Computed values

We ran r2SCAN meta-GGA on NiRbSe2 in I-4m2 and found that its formation energy per atom is -0.62 eV atom⁻¹. We ran r2SCAN meta-GGA on AlW4V5 in P4/mmm and found that its spectral extent of optical hyperbolicity is 0.00 eV and its mean ε2 over 800–2500 nm (interband only, no Drude term) is 64. When hcp cadmium metal in P63/mmc (-2.25% uniaxial strain along [11-20], other dimensions held) is calculated with HSE06 hybrid DFT, the lowest zone-center optical phonon frequency (negative if imaginary) is 41.84 cm^-1. When N_O in BiB2O4F in P32 (site 3a at 0.15 0.35 0.6) is calculated with r2SCAN with HSE06 band edges, the number of unpaired electrons in the +1 charge state is 0.00, the number of unpaired electrons in the 0 charge state is 1 and the number of unpaired electrons in the -1 charge state is 0.00. We ran HSE06 hybrid DFT on Bi4Ba6O in P4/mnc and found that its theoretical minimum direct band gap is 0.32 eV. We ran r2SCAN meta-GGA on IrSbTe in Pca21 and found that its E above hull is 0.0 meV per atom, its cohesive energy (E_coh) is 4.46 eV atom⁻¹, its mass density is 10.94 g/cm³ and its SOC-corrected formation energy is -0.463 eV atom⁻¹. In experiments on IrSbTe (pyrite type, P213), the density is 11.2 g/cm³ (298 K, ordered, X-ray density). When Rb2Ag2USe4 in C2/m is calculated with r2SCAN+rVV10, the mean Rb Bader volume is 27.7 Å³, the mean Ag Bader volume is 20.2 Å³, the mean U Bader volume is 20.8 Å³ and the mean Se Bader volume is 33.5 Å³. We ran HSE06 hybrid DFT on Pb_Bi in V3BiSr2O11 in P-1 and found that its transition level (+/-) above E_v is 1.53 eV and its transition level (+/-) below E_c is 2.52 eV. We ran r2SCAN meta-GGA on Ga7NiY2 in P4mm and found that its interband part of Im ε(ω) at a photon energy of 3 eV is 17 and its interband part of Im ε(ω) at a photon energy of 5 eV is 8.7. When C11H24BrNO2 in P-1 is calculated with r2SCAN+rVV10, the E above hull is 102 meV per atom, the cohesive energy (E_coh) is 4.21 eV atom⁻¹ and the mass density is 1.42 g/cm³. We ran HSE06+SOC on electrons in the conduction band of alpha-tantalum oxyphosphate and found that its thermopower S with 1e+18 carriers/cm³ at room temperature is -631 uV/K, its thermopower S with 1e+19 carriers/cm³ at room temperature is -434 uV/K, its thermopower S with 1e+20 carriers/cm³ at room temperature is -251 uV/K and its thermopower S with 1e+21 carriers/cm³ at room temperature is -124 uV/K. We ran r2SCAN+rVV10 on niobium oxide triiodide (NbOI3) in C2 and found that its mean atoms-in-molecules (AIM) charge on Nb is 2.18 e, its mean atoms-in-molecules (AIM) charge on O is -1.10 e and its mean atoms-in-molecules (AIM) charge on I is -0.36 e.